Computed values

Task: estimate the DFT-r2SCAN result for Hf2MnNi3 (space group P63/mmc, hexagonal).
Answer: E_above_hull 35 meV/atom, E_coh 5.38 eV per atom, DOS(EF) 0.74 per eV per atom, γ_band 10.50 mJ/(mol K²), density ρ 11.56 g/cm³ and energy of formation including the spin-orbit interaction -0.399 eV per atom

Task: estimate the DFT-r2SCAN result for BaPtTaO6 (space group P312, trigonal).
Answer: E_above_hull 113 meV/atom, E_coh 5.77 eV per atom, DOS(EF) 0.15 per eV per atom, γ_band 3.15 mJ/(mol K²), density ρ 7.19 g/cm³ and energy of formation including the spin-orbit interaction -2.149 eV per atom

Q: What does r2SCAN+rVV10 give for Ba8PdO2 (space group C2/m, monoclinic)?
A: The E_above_hull is 21 meV/atom, the E_coh is 3.67 eV per atom, the DOS(EF) is 0.61 per eV per atom, the γ_band is 15.7 mJ/(mol K²) and the density ρ is 3.78 g/cm³.

Experimentally, KIO3 (P1) has a standard entropy of 151.4 J/(mol K) (298 K).
Task: estimate the DFT-r2SCAN result for KIO3 (space group R3c).
Answer: S_vib(50 K) 23.5 J/(mol K), S_vib(100 K) 59.5 J/(mol K), S_vib(200 K) 113.5 J/(mol K), S_vib(298 K) 152.0 J/(mol K), S_vib(600 K) 229.5 J/(mol K) and S_vib(1000 K) 290.5 J/(mol K)

Q: What does DFT-r2SCAN give for Sc4MnAg3 (space group P4/mmm, tetragonal)?
A: The E_above_hull is 21 meV/atom, the E_coh is 3.70 eV per atom, the DOS(EF) is 0.86 per eV per atom, the γ_band is 16.16 mJ/(mol K²) and the density ρ is 5.85 g/cm³.

Q: What does PET-OMat, harmonic, on a structure that the potential relaxed and DFT didn't give for Ti4RuGe (space group P-3m1, trigonal)?
A: The upper-to-lower edge frequency ratio of the lowest phonon band gap (machine-learning potential, 1 if no gap) is 1, the ZPE (MLIP) is 35.2 meV/atom and the harmonic lattice entropy at 298 K from ML force field phonons is 179.4 J/(mol K).

Q: What does DFT-r2SCAN give for ScCo2Ge2 (space group I4/mmm, tetragonal)?
A: The E_above_hull is 16 meV/atom, the E_coh is 4.70 eV per atom, the DOS(EF) is 0.41 per eV per atom, the γ_band is 4.80 mJ/(mol K²) and the density ρ is 7.02 g/cm³.

Q: What does DFT-r2SCAN give for RbAuF6 (space group R-3, rhombohedral)?
A: The S_vib(50 K) is 43.2 J/(mol K), the S_vib(100 K) is 96.8 J/(mol K), the S_vib(200 K) is 181.6 J/(mol K), the S_vib(298 K) is 243.2 J/(mol K), the S_vib(600 K) is 368.8 J/(mol K) and the S_vib(1000 K) is 467.2 J/(mol K).

When BaAl2O4 (hexagonal, P63) is measured, the standard entropy is 148.5 J/(mol K) (298 K).
Task: estimate the DFT-r2SCAN result for hexagonal BaAl2O4 (space group P63).
Answer: S_vib(50 K) 14.7 J/(mol K), S_vib(100 K) 42.7 J/(mol K), S_vib(200 K) 94.5 J/(mol K), S_vib(298 K) 138.6 J/(mol K), S_vib(600 K) 238.0 J/(mol K) and S_vib(1000 K) 321.3 J/(mol K)

Task: estimate the DFT-r2SCAN result for La6Fe2Zn (space group Immm, orthorhombic).
Answer: E_above_hull 102 meV/atom, E_coh 3.80 eV per atom, DOS(EF) 0.82 per eV per atom, γ_band 17.37 mJ/(mol K²) and density ρ 6.36 g/cm³

Q: What does DFT-r2SCAN give for Mg5Rh2AgBi2 (space group P4/mbm)?
A: The E_above_hull is 173 meV/atom, the E_coh is 2.89 eV per atom, the DOS(EF) is 0.36 per eV per atom, the γ_band is 8.4 mJ/(mol K²), the density ρ is 6.94 g/cm³ and the energy of formation including the spin-orbit interaction is -0.190 eV per atom.

Experiment gives unstrained MoB (phase not stated) a Sommerfeld coefficient of 2.32 mJ/(mol K²).
Task: estimate the PBEsol+DMFT result for CrB-type molybdenum monoboride (MoB) (biaxial ε∥ = -1.6%, (001) plane).
Answer: Sommerfeld coefficient 2.220 mJ/(mol K²)

Q: What does DFT-r2SCAN give for HfNb2AlC2 (space group P63/mmc, hexagonal)?
A: The E_above_hull is 0.0 meV/atom, the E_coh is 7.10 eV per atom, the DOS(EF) is 0.25 per eV per atom, the γ_band is 3.60 mJ/(mol K²), the density ρ is 8.28 g/cm³ and the energy of formation including the spin-orbit interaction is -0.763 eV per atom.

Task: estimate the PBEsol+DMFT result for Pt3Ni (space group P4/mmm, tetragonal) (ε = +1.6% along [001], all other strain components zero).
Answer: Sommerfeld coefficient 22.312 mJ/(mol K²)

Q: What does DFT-r2SCAN give for NpCoGe2 (space group Cmcm)?
A: The E_above_hull is 0.0 meV/atom, the E_coh is 4.71 eV per atom, the DOS(EF) is 0.57 per eV per atom, the γ_band is 5.36 mJ/(mol K²), the density ρ is 10.29 g/cm³ and the energy of formation including the spin-orbit interaction is -0.469 eV per atom.

Q: What does PBEsol+DMFT give for Ti6CoSe2 (space group P-62m, hexagonal)?
A: The Sommerfeld coefficient is 18.288 mJ/(mol K²).

Task: estimate the DFT-r2SCAN result for RhGe13Si17P (space group Pm, monoclinic).
Answer: E_above_hull 59 meV/atom, E_coh 4.34 eV per atom, DOS(EF) 0.05 per eV per atom, γ_band 3.5 mJ/(mol K²) and density ρ 3.86 g/cm³

Q: What does PBEsol+DMFT give for MgZrCoIn (space group P4/nmm)?
A: The Sommerfeld coefficient is 3.544 mJ/(mol K²).

Task: estimate the DFT-r2SCAN result for Zr2ZnGa3 (space group R-3m, rhombohedral).
Answer: E_above_hull 53 meV/atom, E_coh 4.12 eV per atom, DOS(EF) 0.46 per eV per atom, γ_band 6.48 mJ/(mol K²) and density ρ 7.52 g/cm³

Q: What does r2SCAN+rVV10 give for Ba2InAlTe5 (space group Cmc21, orthorhombic)?
A: The molar heat capacity at constant volume at 50 K is 123.3 J/(mol K), the molar heat capacity at constant volume at 100 K is 180.0 J/(mol K), the molar heat capacity at constant volume at 200 K is 209.7 J/(mol K), the molar heat capacity at constant volume at 298 K is 216.9 J/(mol K), the molar heat capacity at constant volume at 600 K is 222.3 J/(mol K) and the molar heat capacity at constant volume at 1000 K is 224.1 J/(mol K).

Task: estimate the r2SCAN, harmonic, at constant volume result for La2Al7 (space group P-3m1, trigonal).
Answer: harmonic phonon specific heat Cph at 298 K using the r2SCAN functional 206.1 J/(mol K)

Q: What does DFT-r2SCAN give for Ba2In3Al5 (space group P-4m2)?
A: The E_above_hull is 22 meV/atom, the E_coh is 3.27 eV per atom, the DOS(EF) is 0.22 per eV per atom, the γ_band is 5.2 mJ/(mol K²) and the density ρ is 4.82 g/cm³.

Q: What does DFT-r2SCAN give for Y2FeB6 (space group Pbam, orthorhombic)?
A: The E_above_hull is 8 meV/atom, the E_coh is 6.16 eV per atom, the DOS(EF) is 0.11 per eV per atom, the γ_band is 2.43 mJ/(mol K²) and the density ρ is 5.35 g/cm³.

Task: estimate the DFT-r2SCAN result for RuPt8 (space group I4/mmm, tetragonal).
Answer: E_above_hull 0.0 meV/atom, E_coh 5.76 eV per atom, DOS(EF) 0.92 per eV per atom, γ_band 19.53 mJ/(mol K²), density ρ 20.09 g/cm³ and energy of formation including the spin-orbit interaction -0.007 eV per atom

Q: What does DFT-r2SCAN give for Y2Co3Al9 (space group Cmcm)?
A: The E_above_hull is 0.0 meV/atom, the E_coh is 4.44 eV per atom, the DOS(EF) is 0.41 per eV per atom, the γ_band is 13.6 mJ/(mol K²) and the density ρ is 4.57 g/cm³.

Q: What does PBEsol+DMFT give for Ta4Pd (space group I4/m, tetragonal) (at 2.5 GPa)?
A: The Sommerfeld coefficient is 11.700 mJ/(mol K²).

Q: What does r2SCAN+rVV10 give for BiAs (space group R3m)?
A: The E_coh is 2.85 eV per atom, the DOS(EF) is 0.02 per eV per atom, the γ_band is 0.10 mJ/(mol K²) and the density ρ is 8.46 g/cm³.

Q: What does r2SCAN+rVV10 give for Sr3Pb3Cu3O8Cl (space group Pm)?
A: The E_above_hull is 24 meV/atom, the E_coh is 4.63 eV per atom, the DOS(EF) is 0.06 per eV per atom, the γ_band is 2.5 mJ/(mol K²), the density ρ is 7.17 g/cm³ and the energy of formation including the spin-orbit interaction is -1.723 eV per atom.

Task: estimate the DFT-r2SCAN result for CaTi3O7 (space group Pnma, orthorhombic).
Answer: S_vib(50 K) 10 J/(mol K), S_vib(100 K) 44 J/(mol K), S_vib(200 K) 125 J/(mol K), S_vib(298 K) 198 J/(mol K), S_vib(600 K) 358 J/(mol K) and S_vib(1000 K) 490 J/(mol K)

Task: estimate the PBEsol+DMFT result for Al5PtNi2 (space group I4/mmm, tetragonal) (lattice fixed to that of Fe5PtNi2).
Answer: Sommerfeld coefficient 3.344 mJ/(mol K²)

Task: estimate the r2SCAN+rVV10, harmonic result for Sc2GeTe (space group R-3m, rhombohedral) (element: Ge).
Answer: ratio of upper to lower edge energy of the lowest-energy phonon gap with the r2SCAN meta-GGA (taken as 1 if gapless) 1.06, zero-point energy (r2SCAN) 30.8 meV/atom, lattice vibrational entropy (r2SCAN, T = 298 K) 132.8 J/(mol K), Ge phonon band center from r2SCAN 168 cm-1, mean force constant of Ge (r2SCAN) 134 N/m and RMS displacement of Ge along one axis at 0 K (r2SCAN) 0.0401 Å

Q: What does PBEsol+DMFT give for CoNi4 (space group R-3m) (+1.2% uniaxial strain along [0001])?
A: The Sommerfeld coefficient is 83.05 mJ/(mol K²).